First-principles data

Q: What does r2SCAN+rVV10 give for amorphous 68.4SiO$_2$·22.4B$_2$O$_3$·9.2P$_2$O$_5$ (remark: a learned potential made the glass)?
A: The density (d) is 2.206 g/cm3, the elastic modulus (E) is 47.014 GPa, the average cation CN is 3.682, the average bond length is 1.541 Å and the formation energy is -2.720 eV/atom.

Q: What does r2SCAN+rVV10 give for monoclinic calcium metavanadate (#12)?
A: The theoretical density is 3.27 g/cm3, the energy above the convex hull of competing phases is 8 meV per atom and the atomization energy per atom is 6.08 eV/atom.

Q: What does r2SCAN meta-GGA give for cubic iron cobalt aluminum silicide (Fe$_4$Co$_4$Al$_5$Si$_3$) (#215)?
A: The theoretical density is 6.53 g/cm3, the energy above the convex hull of competing phases is 8 meV per atom, the atomization energy per atom is 4.75 eV/atom and the N(E$_F$) is 0.13 per eV per atom.

Task: estimate the r2SCAN+U result for Ba7Ni2O9 (Fm-3m).
Answer: theoretical density 5.96 g/cm3 and energy above the convex hull of competing phases 201 meV per atom